GaS in C2/m
functional: rev-vdW-DF2
unit cell volume (24 atoms): 524.1 Å³

monoclinic BaGa2Ge2O8 in P2_1/c, monoclinic
functional: revPBE+D3
unit cell volume (52 atoms): 826.8 Å³

orthorhombic SrFe3Si2 in Imma, orthorhombic
functional: GGA-PBE
unit cell volume: 361.4 Å³
number of atoms in the cell: 24

Co3CuAl2 in P4mm
functional: OFR2
unit cell volume: 68.07 Å³
number of formula units Z: 1

cubic Cu2ZrIn in Fm-3m, cubic
functional: r²SCAN
unit cell volume: 260.5 Å³
number of formula units Z: 4

cadmoselite (CdSe)
functional: r²SCAN
unit cell volume: 115.7 Å³
number of formula units Z: 2
volume per atom: 28.93 Å³

monoclinic Mg2CdZnO4 in Pm, monoclinic
functional: SevenNet-l3i5 (machine-learned potential)
unit cell volume: 107.2 Å³
number of formula units Z: 1

rock-salt NbC
functional: GGA-PBE
unit cell volume (8 atoms): 90.99 Å³